According to r2SCAN, TaCo₂Al₅ in I4/mmm has a unit cell volume (Z = 2) of 215.8 Å³. According to r2SCAN, KP₃I₄ in P1̄ has a unit cell volume of 609.8 Å³ and a number of atoms in the cell of 16.